Computed values

At the DFT (r2SCAN) level, YZr2Cu6 (space group P6/mmm) shows a modulus of rigidity of 34.7 GPa, an elastic modulus of 94.3 GPa, a Poisson's ratio σ of 0.36, a ρ of 7.53 g/cm3, a B of 104 GPa and an elastic anisotropy (universal index) of 0.31.

At the DFT (r2SCAN) level, TiLi2GeO5 (space group #129) shows a mh* (ab plane) of 1.3 m_0 and an effective hole mass along the crystallographic c axis of 3.3 m_0.

At the DFT (r2SCAN) level, Al3ZnHf3Si2 (space group #189) shows a room-temperature resistivity of 74.1 micro-ohm cm.

At the r²SCAN with HSE06 band edges level, a vacancy on the Ga sublattice (V_Ga) in GaLaOS2 (space group #57) shows a (-1/+1) CTL above the VBM of 0.67 eV, a (-1/+1) CTL below the CBM of 2.37 eV, a (-3/-1) CTL above the VBM of 1.35 eV and a (-3/-1) CTL below the CBM of 1.69 eV.